We ran r²SCAN on monoclinic U₂W₂C₃ (C2/m, No. 12) and found that its Drude plasma energy ħΩ_p is 1.96 eV, its root-mean-square Fermi velocity is 1.60 ×10⁵ m/s, its ρ·λ is 22.4 ×10⁻¹⁶ Ω m², its plasma frequency along the direction where it is lowest is 1.60 eV, its plasma frequency along the direction where it is highest is 2.14 eV and its ρ0λ along the best axis is 19.2 ×10⁻¹⁶ Ω m².
We ran r²SCAN on monoclinic TaNbAu (P2₁/m, No. 11) and found that its Drude plasma energy ħΩ_p is 3.82 eV, its root-mean-square Fermi velocity is 3.87 ×10⁵ m/s, its ρ·λ is 14.1 ×10⁻¹⁶ Ω m², its plasma frequency along the direction where it is lowest is 2.96 eV, its plasma frequency along the direction where it is highest is 4.61 eV and its ρ0λ along the best axis is 9.90 ×10⁻¹⁶ Ω m².
We ran r²SCAN on trigonal HfNbGaC (P3̄m1, No. 164) and found that its Drude plasma energy ħΩ_p is 3.00 eV, its root-mean-square Fermi velocity is 4.35 ×10⁵ m/s, its ρ·λ is 25.6 ×10⁻¹⁶ Ω m², its plasma frequency along the direction where it is lowest is 2.97 eV, its plasma frequency along the direction where it is highest is 3.02 eV and its ρ0λ along the best axis is 25.3 ×10⁻¹⁶ Ω m².
We ran r²SCAN on rhombohedral Ti₂V₁₁ (R3̄m, No. 166) and found that its Drude plasma energy ħΩ_p is 2.37 eV, its root-mean-square Fermi velocity is 1.71 ×10⁵ m/s, its ρ·λ is 16.8 ×10⁻¹⁶ Ω m², its plasma frequency along the direction where it is lowest is 1.80 eV, its plasma frequency along the direction where it is highest is 2.61 eV and its ρ0λ along the best axis is 14.4 ×10⁻¹⁶ Ω m².
When monoclinic Y₄SbTe₂S (P2/m, No. 10) is calculated with r2SCAN+rVV10, the Drude plasma energy ħΩ_p is 3.22 eV, the root-mean-square Fermi velocity is 5.05 ×10⁵ m/s, the ρ·λ is 25.6 ×10⁻¹⁶ Ω m², the plasma frequency along the direction where it is lowest is 2.64 eV, the plasma frequency along the direction where it is highest is 3.65 eV and the ρ0λ along the best axis is 20.1 ×10⁻¹⁶ Ω m².
When tetragonal Ta₂WFe (P4/mmm, No. 123) is calculated with r²SCAN, the Drude plasma energy ħΩ_p is 5.37 eV, the root-mean-square Fermi velocity is 5.33 ×10⁵ m/s, the ρ·λ is 9.98 ×10⁻¹⁶ Ω m², the plasma frequency along the direction where it is lowest is 5.35 eV, the plasma frequency along the direction where it is highest is 5.39 eV and the ρ0λ along the best axis is 9.76 ×10⁻¹⁶ Ω m².
When tetragonal Y₄Ru₃Rh (P4/mmm, No. 123) is calculated with r²SCAN, the Drude plasma energy ħΩ_p is 6.15 eV, the root-mean-square Fermi velocity is 7.28 ×10⁵ m/s, the ρ·λ is 9.75 ×10⁻¹⁶ Ω m², the plasma frequency along the direction where it is lowest is 6.11 eV, the plasma frequency along the direction where it is highest is 6.21 eV and the ρ0λ along the best axis is 9.69 ×10⁻¹⁶ Ω m².
We ran r²SCAN on tetragonal Y₂AuZn₇ (P4̄m2, No. 115) and found that its Drude plasma energy ħΩ_p is 5.95 eV, its root-mean-square Fermi velocity is 6.90 ×10⁵ m/s, its ρ·λ is 10.1 ×10⁻¹⁶ Ω m², its plasma frequency along the direction where it is lowest is 5.23 eV, its plasma frequency along the direction where it is highest is 6.28 eV and its ρ0λ along the best axis is 8.82 ×10⁻¹⁶ Ω m².